First-principles data

formula; space group; method; Nv*K* (holes, G_0W_0); minimum directional hole effective mass (G₀W₀) [mₑ]; hole mass mh at the G_0W_0 level (max. over directions) [mₑ]; assured hole Fermi-surface complexity factor Nv*K* at the G₀W₀ level; assured hole density-of-states effective mass (G0W0) [mₑ]
AlSbTeZn; R3m; G₀W₀@r2SCAN; 1.1; 0.29; 0.81; 1.1; 0.39